Computed values

W2SnS5Te in Cm by HSE06+D3 → unit cell volume 391.7 Å³, number of atoms in the cell 18
ScInGaCoO6 in R3 by DFT-r2SCAN → unit cell volume (hexagonal axes) 316.4 Å³, number of formula units Z 3, volume per atom 10.55 Å³
Ni3PdSi4 in Pm by MACE-MPA-0 (machine-learned potential) → unit cell volume 102.1 Å³, number of atoms in the cell 8
C4H6Cl10Si4 in P-1 by r2SCAN+D3(BJ) → unit cell volume (24 atoms) 446.8 Å³
FeMnMgF6 in P4_2nm by r2SCAN+U → unit cell volume 217.4 Å³, number of formula units Z 2, volume per atom 12.08 Å³
AuAg2Cl3 in P-3m1 by PET-OMat-S (machine-learned potential) → unit cell volume (Z = 1) 131.9 Å³
CuYMgP2 in Cm by HSE12+SOC → unit cell volume 189.7 Å³, number of formula units Z 2
Cs2NaTiCl6 in Fm-3m by DFT-r2SCAN → unit cell volume (40 atoms) 1126 Å³
HgZnSe2 in Cm by Stillinger-Weber (force field) → unit cell volume (8 atoms) 202.2 Å³
NbCu in Pm-3m by DFT-PBEsol → unit cell volume (2 atoms) 29.49 Å³
AuAgK2F6 in I4/mmm by DFT-r2SCAN → unit cell volume 350.2 Å³, number of atoms in the cell 20
SnGe2Te3 in Cm by PET-OMAD-S (machine-learned potential) → unit cell volume 331.2 Å³, number of formula units Z 2
Ga5As3Te3 in Cm by r2SCAN+rVV10 → unit cell volume (Z = 2) 574.9 Å³
MoNbSe4 in P-6m2 by PBE+D3(BJ) → unit cell volume (6 atoms) 122.3 Å³
NpHS in P-6m2 by DFT-r2SCAN → unit cell volume 49.80 Å³, number of formula units Z 1, volume per atom 16.60 Å³
YbKFr2Cl6 in Fm-3m by r2SCAN+rVV10 → unit cell volume (40 atoms) 1342 Å³, volume per atom 33.56 Å³
Au2Ho in I4/mmm by DFT (LDA) → unit cell volume 115.6 Å³, number of atoms in the cell 6
BaK6P8O20 in P-1 by r2SCAN+rVV10 → unit cell volume (Z = 1) 601.0 Å³
Mo6ThSe2S6 in R-3 by DFT-r2SCAN → unit cell volume (hexagonal axes) 849.6 Å³, number of formula units Z 3, volume per atom 18.88 Å³
GdBiV5O18P in P1 by DFT-r2SCAN → unit cell volume 392.6 Å³, number of atoms in the cell 26
Hg3CdTeSe3 in Cm by Stillinger-Weber (force field) → unit cell volume (16 atoms) 470.2 Å³
Al3Ga2CuY3 in P-62m by SCAN → unit cell volume (Z = 1) 177.0 Å³, volume per atom 19.67 Å³
PbSnSTe in R3m by MACE-MPA-0 (machine-learned potential) → unit cell volume (hexagonal axes) 367.0 Å³, number of atoms in the cell 12, volume per atom 30.59 Å³
BiSbS3 in P2_1/m by r2SCAN+D3(BJ)-ATM → unit cell volume 260.5 Å³, number of formula units Z 2